With DFT (r2SCAN), we obtain for Ru3Rh [P63/mmc] a bare plasma frequency ωpl of 7.50 eV, a square root of the mean-square Fermi velocity of 5.90 ×10⁵ m/s, a ρ0λ product of 5.44 ×10⁻¹⁶ Ω m², a smallest principal plasma frequency of 7.22 eV, a ħω_p (max) of 8.04 eV and a ρ × λ (best axis) of 4.54 ×10⁻¹⁶ Ω m².

Calculations on Ba3IrC4 [C2/m] with DFT (r2SCAN) yield an incompressibility of 48 GPa.

Calculations on V6InGa [Pm-3] with r²SCAN+SOC yield a μ_orb of V (spins ∥ [111]) of -0.022 μ_B and a μ_orb of V (spins ∥ [2 −1 −1]) of -0.025 μ_B.

With r²SCAN+rVV10, we obtain for YPt3(110) (Pm-3m)/Gd2Ti2O7(110) (Fd-3m) a shortest distance across the interface of 2.10 Å and an interfacial dipole of 1.04 eV.

Calculations on Ta2Ru3Zn [P4/mmm] with DFT (r2SCAN) yield an average imaginary part of the interband relative permittivity (800–2500 nm) of 23.

Calculations on Y5SbS5 [C2/m] with r²SCAN+rVV10 yield a Bader partial charge averaged over Y sites of 1.85 e, a Bader partial charge averaged over Sb sites of -1.82 e and a Bader partial charge averaged over S sites of -1.48 e.

With r²SCAN+U, we obtain for ZnCo2SbO6 [P1] an incompressibility of 169 GPa.

Calculations on CrF3 [R-3c] with PBEsol+U yield a highest LO frequency of the IR-active modes of 694 1/cm.